Calculated properties

Crystal	Symmetry	Case	Theory	Remark	Result
Ru4AlGe3	Im-3m, No. 229	-	DFT-LDA	-	volume 13.1 Å³ per atom
rock-salt ruthenium monohydride	-	-	HSE06+D3	-	formation energy 0.07 eV per atom
ordered Au3In0.5Al1.5	P2_1/m, No. 11	-	r2SCAN meta-GGA	-	mean Bader charge (Au) -1.09 e; mean Bader charge (In) 0.73 e; mean Bader charge (Al) 1.95 e
RhTeBr	P3m1, No. 156	freestanding sheet, number of layers: 2	HISS	-	calculated band gap 1.87 eV
6R-TaSe2	R3m	Ca substituting for Ta (site 2 of 2), 1 in 8	HISS	-	density of states within about 0.4 eV of the Fermi level 0.321 states/eV per atom
Sc6SiS5	C2/m	-	r2SCAN meta-GGA	-	superconducting gap 0.053 meV; London penetration depth 50 nm; coherence length 1600 nm; Sommerfeld coefficient with phonon enhancement 18 mJ/(K² mol of formula units); states of both spins at Fermi level 0.45 per eV per atom; plasma energy 4.6 eV
HfPt2Zn3	P6/mmm, No. 191	-	r2SCAN meta-GGA	-	interband ε2 (0.5 eV) 45; interband ε2 (0.75 eV) 17; interband ε2 (1 eV) 21; interband ε2 (1.25 eV) 24; interband ε2 (1.5 eV) 24; interband ε2 (2 eV) 14
SrZnSi2	Cmcm	-	r2SCAN meta-GGA	-	field gradient Vzz (Sr) -1.86 ×10²¹ V/m²; field gradient's asymmetry (Sr) 0.33; quadrupole coupling size (Sr) 13.7 MHz; highest NQR line (Sr) 2.26 MHz; field gradient Vzz (Zn) 2.14 ×10²¹ V/m²; field gradient's asymmetry (Zn) 0.70
Na4SmDy3S8	R-3m	-	r2SCAN meta-GGA	-	electron density of states mass 1.2 m_e; effective density of conduction states at 300 K 3.2e+19 per cm³; distance to the next conduction band 0.00 eV; hole mass 1.1 m_e; hole density of states mass 2.2 m_e; effective density of valence states at 300 K 8.3e+19 per cm³
Ag2ScInS4	I-4, No. 82	-	r2SCAN meta-GGA	-	formation energy -0.93 eV per atom
wakefieldite (yttrium orthovanadate)	-	fluorine substituting for oxygen, growth conditions most conducive to defect formation	r2SCAN with HSE06 band edges	further charges may be stable	formation energy with Fermi level at valence band top (charge +1) -2.32 eV; formation energy with Fermi level at valence band top (charge 0) 1.14 eV
In3Ga3Sb2As3P	Cm, No. 8	-	HSE06 hybrid DFT	-	formation energy -0.30 eV per atom
Rb2HgSnSe4	I-42m, No. 121	keeping the K2HgSnSe4 lattice	DD-r2SCANH	-	calculated smallest direct gap 2.800 eV
Hf3TiSe5Te3	P3m1, No. 156	at 2 gigapascals	r2SCAN+rVV10	-	lowest optical phonon at the zone centre (negative if imaginary) 18.81 cm⁻¹
TiCoSi	Pnma, No. 62	ε_biax = -2.4% in the (001) plane, all other strains zero	r2SCAN meta-GGA	doubtful	energy relative to the unstrained cell 22.14 meV/atom
Mg3Pt12Si	P4/mmm, No. 123	-	r2SCAN meta-GGA	-	states at the Fermi level per eV per atom of its element (Pt 5d) 0.85; states at the Fermi level per eV per atom of its element (Si 3p) 0.14
orthorhombic perovskite TbRhO3(100)	-	top layer 2 O, then Tb	r2SCAN meta-GGA	-	outer atoms move out from slab middle (O) -0.12 Å
BaSrHfZrO6	F-43m, No. 216	-	r2SCAN meta-GGA	has imaginary modes; without LO-TO splitting	highest zone-center phonon frequency 836 cm⁻¹
Rh12Si5	I4/m, No. 87	-	r2SCAN meta-GGA	-	electrons per atom (filled shells, Rh 4d) 8.3; band centre from the Fermi level (filled shells, Rh 4d) -2.81 eV; electrons per atom (filled shells, Si 3p) 2.6; band centre from the Fermi level (filled shells, Si 3p) -4.53 eV
Rb4MnF6	R-3c	-	r2SCAN+U	-	calculated band gap 3.64 eV
Tl3Mn2SnCl9	P-3m1, No. 164	119Sn Mössbauer resonance	r2SCAN+rVV10	-	isomer shift against CaSnO3 or SnO2 (Sn) 4.33 mm/s; quadrupole splitting (Sn) 0.23 mm/s; field gradient Vzz (Sn) -2.72 ×10²¹ V/m²; field gradient's asymmetry (Sn) 0.00
NiAs-type palladium antimonide	-	-	r2SCAN meta-GGA	-	unscreened plasma energy of free electrons 6.85 eV; least unscreened plasma energy over polarisations 6.78 eV; lowest plasmon 15.25 eV; plasmonic quality −ε1/ε2 at 633 nm 0.99; sunlight absorbed by an opaque piece 28 %; daylight through a 10 nm film 29 %
SrLa2Mn6Ge6	I4/mmm	-	r2SCAN meta-GGA	-	quadrupole coupling size (La) 2.31 MHz; highest NQR line (La) 0.496 MHz
SrLa2GeN4	Cmcm, No. 63	-	r2SCAN meta-GGA	-	energy above hull 95 meV/atom; cohesive energy 5.12 eV/atom; density 5.96 g/cm³
ZnC6H2O4N2·2H2O	P-1	S on O's site, site 2i at 0.34 0.63 0.32	r2SCAN+rVV10 with HSE06 band edges	-	unpaired electrons (charge +1) 1; unpaired electrons (charge 0) 0.00
Mg4P6N12Te	I-43m	-	r2SCAN meta-GGA	-	largest longitudinal e 0.40 C/m²; largest longitudinal d 2.2 pC/N; largest shear d 3.8 pC/N; size of hydrostatic d 0.0 pC/N; largest longitudinal g 31.3 mV m/N; largest thickness coupling k2 0.9 %
C9H5N3S	P-1, No. 2	-	r2SCAN+rVV10	-	hole mass (at 4° from a) 2.1 m_e; hole mass (at 20° from the normal to the ab plane) 28 m_e
DyVO4	I41/amd	at 300 K	r2SCAN meta-GGA	-	lattice thermal conductivity (a) 7.7 W/(m K); lattice thermal conductivity (b) 7.7 W/(m K); lattice thermal conductivity (c) 9.6 W/(m K)
CoSF	P3m1, No. 156	keeping the IrSF lattice	r2SCAN+rVV10	without LO-TO splitting	highest zone-center phonon frequency 423 cm⁻¹
BaCo(PO4)2	C2/m	-	r2SCAN+U	-	Neel temperature 14 K; mean field temperature 34 K; Curie Weiss temperature -55 K; magnon bandwidth 23 meV; fastest magnon speed 14 km/s; slowest magnon speed 2.2 km/s
baghdadite (Ca3ZrSi2O9)	-	fluorine substituting for oxygen, atomic position 4e: 0.34, 0.61, 0.02	r2SCAN with HSE06 band edges	-	emission width at 300 K (hole capture at charge 0) 0.74 eV
BeZnSn2As4	I-42m	-	DFT (PBEsol)	-	lowest optical phonon at the zone centre (negative if imaginary) 66.95 cm⁻¹; mean lattice thermal conductivity at 300 K 18.18 W/(m K); lattice thermal conductivity across the c axis at 300 K 19.09 W/(m K); lattice thermal conductivity along the c axis at 300 K 16.36 W/(m K); mean lattice thermal conductivity at 300 K with a single isotope of each element 18.99 W/(m K)